HgSb₂O₆ in No. 162
functional: r2SCAN meta-GGA
magnetic moment: 0.00 μB/formula unit

WRuCoNi in No. 47
functional: DFT (PBEsol)
remark: other calculations of this phase find no net moment
magnetic moment: 0.68 μB/formula unit

SrB₄O₇ in No. 62
functional: HSE06 hybrid DFT
magnetic moment: 0.00 μB/formula unit

IrSbP in No. 14
functional: r2SCAN meta-GGA
magnetic moment: 0.00 μB/formula unit

Cr2Ni2AgAu3 in Fmmm
functional: rVV10
remark: another spin order may be lower
magnetic moment: 8.17 μB/formula unit

h-YFeO₃ in No. 194
functional: r2SCAN+U
magnetic moment: 0.00 μB/formula unit

Na₂MnCl₄ in No. 55
functional: r2SCAN meta-GGA
remark: other calculations of this phase find no net moment
magnetic moment: 5.00 μB/formula unit

Ta₂V₃Si in No. 194
functional: r2SCAN meta-GGA
magnetic moment: 0.00 μB/formula unit

Tl₂CoCrF₇ in No. 74
functional: PBE+U
remark: another spin order may be lower
magnetic moment: 3.00 μB/formula unit

Ga4Al6Sn in I4/mmm
functional: DFT (PBE)
magnetic moment: 0.00 μB/formula unit

Li₄Be₃V₃O₁₂Cl in No. 218
functional: r2SCAN+U
magnetic moment: 0.00 μB/formula unit

6H-Ba₃NiRu₂O₉
functional: r2SCAN+U
magnetic moment: 0.00 μB/formula unit

TaO₂I in No. 44
functional: r2SCAN+rVV10
magnetic moment: 0.00 μB/formula unit

ThSiTe in No. 129
functional: r2SCAN+rVV10
magnetic moment: 0.00 μB/formula unit

NbCu₇ in No. 225
functional: WC
magnetic moment: 1.19 μB/formula unit

RbBiO₂ in No. 166
functional: r2SCAN meta-GGA
magnetic moment: 0.00 μB/formula unit